Computed values

At the r²SCAN level, Bi2SiO5 (Pnma) shows a field gradient Vzz (Si) of 6.67 ×10²¹ V/m² and a field gradient's asymmetry (Si) of 0.16.

At the r²SCAN level, ZnLiPS4 (I-4) shows a field gradient Vzz (Li) of 0.057 ×10²¹ V/m², a field gradient's asymmetry (Li) of 0.00, a quadrupole coupling size (Li) of 0.055 MHz, a highest NQR line (Li) of 0.028 MHz, a field gradient Vzz (Zn) of 1.38 ×10²¹ V/m² and a field gradient's asymmetry (Zn) of 0.00.

According to r²SCAN+rVV10, In2HfI2Cl4 (C2/m) has a field gradient Vzz (Cl) of 3.87 ×10²¹ V/m², a field gradient's asymmetry (Cl) of 0.45, a quadrupole coupling size (Cl) of 7.64 MHz and a highest NQR line (Cl) of 3.95 MHz.

According to r²SCAN, La8AgAl2 (Immm) has a field gradient Vzz (Ag) of -3.98 ×10²¹ V/m², a field gradient's asymmetry (Ag) of 0.80, a field gradient Vzz (Al) of 1.21 ×10²¹ V/m², a field gradient's asymmetry (Al) of 0.24, a quadrupole coupling size (Al) of 4.29 MHz and a highest NQR line (Al) of 1.27 MHz.

According to r²SCAN, Rh4MgY2Ge3 (P-4m2) has a field gradient Vzz (Y) of 3.02 ×10²¹ V/m², a field gradient's asymmetry (Y) of 0.10, a field gradient Vzz (Mg) of -0.25 ×10²¹ V/m², a field gradient's asymmetry (Mg) of 0.00, a quadrupole coupling size (Mg) of 1.23 MHz and a highest NQR line (Mg) of 0.368 MHz.

According to r²SCAN, Sn2Ag2Ca2Ba (R-3m) has a field gradient Vzz (Ba) of -1.10 ×10²¹ V/m², a field gradient's asymmetry (Ba) of 0.00, a quadrupole coupling size (Ba) of 6.27 MHz, a highest NQR line (Ba) of 3.14 MHz, a field gradient Vzz (Ca) of 0.88 ×10²¹ V/m² and a field gradient's asymmetry (Ca) of 0.00.

According to r²SCAN+rVV10, Sr8AsP3Cl4 (R-3m) has a field gradient Vzz (As) of 4.76 ×10²¹ V/m², a field gradient's asymmetry (As) of 0.00, a quadrupole coupling size (As) of 35.8 MHz, a highest NQR line (As) of 17.9 MHz, a field gradient Vzz (P) of 2.00 ×10²¹ V/m² and a field gradient's asymmetry (P) of 0.13.

At the r²SCAN+rVV10 level, ZrIn2I4Cl2 (C2/m) shows a field gradient Vzz (In) of -0.171 ×10²¹ V/m², a field gradient's asymmetry (In) of 0.25, a quadrupole coupling size (In) of 3.18 MHz, a highest NQR line (In) of 0.528 MHz, a field gradient Vzz (Zr) of -11.4 ×10²¹ V/m² and a field gradient's asymmetry (Zr) of 0.01.

At the r²SCAN+U level, FeCoYO5 (P21/c) shows a field gradient Vzz (Y) of 5.12 ×10²¹ V/m², a field gradient's asymmetry (Y) of 0.72, a field gradient Vzz (Co) of -15.4 ×10²¹ V/m², a field gradient's asymmetry (Co) of 0.25, a quadrupole coupling size (Co) of 156 MHz and a highest NQR line (Co) of 33.2 MHz.

At the r²SCAN level, Zn7Fe (Fm-3m) shows a field gradient Vzz (Fe) of 0.00 ×10²¹ V/m².

At the r²SCAN level, Ga3Ca2Si (Pmm2) shows a field gradient Vzz (Si) of 0.92 ×10²¹ V/m² and a field gradient's asymmetry (Si) of 0.35.

At the r²SCAN level, Pa3K4Si4O17 (C2/m) shows a field gradient Vzz (Si) of 1.93 ×10²¹ V/m² and a field gradient's asymmetry (Si) of 0.54.

According to r²SCAN, Ag2YSbSe4 (P2/m) has a field gradient Vzz (Y) of 1.73 ×10²¹ V/m², a field gradient's asymmetry (Y) of 0.33, a field gradient Vzz (Sb) of -1.71 ×10²¹ V/m², a field gradient's asymmetry (Sb) of 0.68, a quadrupole coupling size (Sb) of 22.5 MHz and a highest NQR line (Sb) of 6.26 MHz.

At the r²SCAN+rVV10 level, C11H17ClO3Pd (P-1) shows a field gradient Vzz (Cl) of -12.1 ×10²¹ V/m², a field gradient's asymmetry (Cl) of 0.23, a quadrupole coupling size (Cl) of 23.9 MHz and a highest NQR line (Cl) of 12.1 MHz.

At the r²SCAN level, Sc4CaO6 (Cmcm) shows a field gradient Vzz (Ca) of 3.57 ×10²¹ V/m², a field gradient's asymmetry (Ca) of 0.27, a quadrupole coupling size (Ca) of 3.52 MHz and a highest NQR line (Ca) of 0.750 MHz.

At the r²SCAN level, Sn2CoLa (Pnma) shows a field gradient Vzz (La) of 3.06 ×10²¹ V/m², a field gradient's asymmetry (La) of 0.81, a quadrupole coupling size (La) of 15.3 MHz, a highest NQR line (La) of 3.04 MHz, a field gradient Vzz (Co) of 2.64 ×10²¹ V/m² and a field gradient's asymmetry (Co) of 0.36.

At the r²SCAN level, KRa4F10 (I4/m) shows a field gradient Vzz (K) of 0.07 ×10²¹ V/m², a field gradient's asymmetry (K) of 0.00, a quadrupole coupling size (K) of 0.103 MHz, a highest NQR line (K) of 0.052 MHz, a field gradient Vzz (Ra) of 8.68 ×10²¹ V/m² and a field gradient's asymmetry (Ra) of 0.19.

According to r²SCAN, Au4CuPd (C2/m) has a field gradient Vzz (Pd) of 1.20 ×10²¹ V/m², a field gradient's asymmetry (Pd) of 0.87, a quadrupole coupling size (Pd) of 19.1 MHz, a highest NQR line (Pd) of 5.16 MHz, a field gradient Vzz (Cu) of -0.67 ×10²¹ V/m² and a field gradient's asymmetry (Cu) of 0.90.

According to r²SCAN, La3PtIn (P21/m) has a field gradient Vzz (In) of -9.88 ×10²¹ V/m², a field gradient's asymmetry (In) of 0.30, a quadrupole coupling size (In) of 184 MHz and a highest NQR line (In) of 30.5 MHz.

According to r²SCAN, RuMnSi (Pnma) has a field gradient Vzz (Mn) of -0.69 ×10²¹ V/m², a field gradient's asymmetry (Mn) of 0.86, a quadrupole coupling size (Mn) of 5.51 MHz, a highest NQR line (Mn) of 1.49 MHz, a field gradient Vzz (Ru) of 2.88 ×10²¹ V/m² and a field gradient's asymmetry (Ru) of 0.71.

According to r²SCAN, Al2CuMn (P4/mmm) has a field gradient Vzz (Mn) of -0.35 ×10²¹ V/m², a field gradient's asymmetry (Mn) of 0.00, a quadrupole coupling size (Mn) of 2.76 MHz, a highest NQR line (Mn) of 0.829 MHz, a field gradient Vzz (Cu) of 3.16 ×10²¹ V/m² and a field gradient's asymmetry (Cu) of 0.00.

At the r²SCAN+rVV10 level, PbBi6PtI12 (R-3) shows a field gradient Vzz (Pb) of -1.35 ×10²¹ V/m², a field gradient's asymmetry (Pb) of 0.00, a field gradient Vzz (Bi) of -136 ×10²¹ V/m², a field gradient's asymmetry (Bi) of 0.02, a quadrupole coupling size (Bi) of 1388 MHz and a highest NQR line (Bi) of 231 MHz.

According to r²SCAN, Fe2TiB4 (Immm) has a field gradient Vzz (Ti) of -1.96 ×10²¹ V/m², a field gradient's asymmetry (Ti) of 0.32, a quadrupole coupling size (Ti) of 11.7 MHz, a highest NQR line (Ti) of 2.48 MHz, a field gradient Vzz (Fe) of -4.17 ×10²¹ V/m² and a field gradient's asymmetry (Fe) of 0.45.

At the r²SCAN level, N2H9InP2O8 (Fdd2) shows a field gradient Vzz (N) of -0.81 ×10²¹ V/m², a field gradient's asymmetry (N) of 0.44, a quadrupole coupling size (N) of 0.400 MHz, a highest NQR line (N) of 0.345 MHz, a field gradient Vzz (In) of 4.21 ×10²¹ V/m² and a field gradient's asymmetry (In) of 0.01.